RuSi3Th (space group #107) by PBEsol, quasi-harmonic to first order, at constant pressure, with the electrons' part, if any → isobaric heat capacity C_p at 300 K (PBEsol) 113.5 J/(mol K)
KCu4Se4 (space group Cmmm) by PBEsol, quasi-harmonic to first order, at constant pressure → isobaric heat capacity C_p at 300 K (PBEsol) 223.2 J/(mol K)
Ca4Ge6Pd7 (space group #229) by PBEsol, quasi-harmonic to first order, at constant pressure, with the electrons' part, if any → isobaric heat capacity C_p at 300 K (PBEsol) 422 J/(mol K)
EuHf3LaN5 (space group #160) by PBEsol, quasi-harmonic to first order, at constant pressure, with the electrons' part, if any → isobaric heat capacity C_p at 300 K (PBEsol) 209 J/(mol K)